Calculated properties

D03 CrFe3 was studied in r2SCAN meta-GGA, where its site moments (Cr) equals -2.11 μB. Within r2SCAN meta-GGA, orthorhombic TiTa6Sn in Amm2 is found to have a site moments (Ti) of 0.17 μB. Within r2SCAN meta-GGA, monoclinic Fe4NiPd2Pt2 in C2/m is found to have a site moments (Ni) of 0.93 μB, a site moments (Pd) of 0.31 μB and a site moments (Pt) of 0.42 μB. tetragonal Ba4NbAs4 in P42/nmc was studied in r²SCAN+rVV10, where its site moments (Ba) equals 0.05 μB and its site moments (Nb) equals 0.21 μB. CoNi6Zn in P4/mmm was studied in r2SCAN meta-GGA, where its site moments (Co) equals 2.10 μB and its site moments (Zn) equals -0.04 μB. Within r²SCAN+U, triclinic Li3NiMn3O8 in P-1 is found to have a site moments (Ni) of -1.66 μB. Within r²SCAN+U, triclinic MgFeV(P2O7)2 in P1 is found to have a site moments (Fe) of 3.98 μB and a site moments (V) of -1.52 μB. tetragonal BaCuAl in P4/nmm was studied in r²SCAN+rVV10, where its site moments (Ba) equals 0.05 μB. monoclinic Tl3Ac2PuSe6 in C2/m was studied in r²SCAN+rVV10, where its site moments (Pu) equals 4.84 μB. Within r2SCAN meta-GGA, Y4ScAg3 in Pmmm is found to have a site moments (Sc) of 0.14 μB. orthorhombic Co2Ni in Cmcm was studied in r2SCAN meta-GGA, where its site moments (Co) equals 1.94 μB and its site moments (Ni) equals 0.77 μB. monoclinic Rb2NaNpCl6 in P21/c was studied in r²SCAN+rVV10, where its site moments (Np) equals 3.68 μB. triclinic C7H7Cl2CuNO in P-1 was studied in r²SCAN+rVV10, where its site moments (N) equals 0.05 μB, its site moments (Cu) equals 0.62 μB and its site moments (O) equals 0.05 μB. In4CrBr7 in C2/m was studied in r²SCAN+U+rVV10, where its site moments (Cr) equals 3.28 μB. Within r2SCAN meta-GGA, ScFeCoB2 in I-4m2 is found to have a site moments (Fe) of 2.09 μB, a site moments (Co) of 0.75 μB and a site moments (B) of -0.07 μB. Within r²SCAN+rVV10, La2FeCo in R3m is found to have a site moments (Fe) of 2.42 μB and a site moments (Co) of 1.35 μB. rhombohedral RaPuBr6 in R-3 was studied in r²SCAN+rVV10, where its site moments (Pu) equals 4.02 μB and its site moments (Br) equals -0.04 μB. NiPd4Pt2 in Cmmm was studied in r2SCAN meta-GGA, where its site moments (Ni) equals 1.10 μB and its site moments (Pt) equals 0.09 μB. monoclinic Na3AmF6 in P21/c was studied in r2SCAN meta-GGA, where its site moments (Am) equals 5.36 μB. Within r2SCAN meta-GGA, tetragonal Fe7Si in I4/mmm is found to have a site moments (Si) of -0.11 μB. rhombohedral Ti2AgC in R-3m was studied in r2SCAN meta-GGA, where its site moments (Ti) equals 0.12 μB and its site moments (Ag) equals 0.07 μB. Within r²SCAN+U, monoclinic TlCa2PuCl8 in P2/m is found to have a site moments (Pu) of 4.72 μB. Within r2SCAN meta-GGA, Y2FeRuSi2 in P-4m2 is found to have a site moments (Y) of 0.06 μB. Ti8MnCu3 in P4/mmm was studied in r2SCAN meta-GGA, where its site moments (Mn) equals 3.50 μB.